hexagonal Pd2Si was studied in r²SCAN, where its electron–phonon coupling constant λ equals 0.36, its partial λ of the lowest three phonon branches relative to λ_tot equals 50 %, its critical temperature for superconductivity equals 0.00 K, its superconducting critical temperature Tc (anisotropic calculation) equals 0.00 K, its electronic heat capacity coefficient renormalised by electron-phonon coupling equals 1.8 mJ/(K² mol of formula units) and its electronic density of states N(EF) for both spin directions equals 0.19 per eV per atom. Measurements on it find a Sommerfeld coefficient of 1.659 mJ/(mol K²) (low-temperature specific heat).